When holes in the valence band of SiO₂ (space group I4̄2d, tetragonal) is calculated with HSE06 + spin-orbit coupling, the Seebeck coefficient at 600 K (doping 1e+18 per cm³) is 843 μV/K, the Seebeck coefficient at 600 K (doping 1e+19 per cm³) is 644 μV/K, the Seebeck coefficient at 600 K (doping 1e+20 per cm³) is 447 μV/K and the Seebeck coefficient at 600 K (doping 1e+21 per cm³) is 256 μV/K.
When LaCu₂(101̄1) on zinc selenide (110) is calculated with r²SCAN+rVV10, the shortest distance across is 2.39 Å and the interface dipole is -1.41 eV.